- perovskite KZnF3 (Pm-3m): r2SCAN+U, scaled to measurement energy of Mn²⁺'s emission from r2SCAN+U 2.07 eV
- F₆Mg₂Sr (P3̄1m): r2SCAN+U, scaled to measurement energy of Mn²⁺'s emission from r2SCAN+U 2.00 eV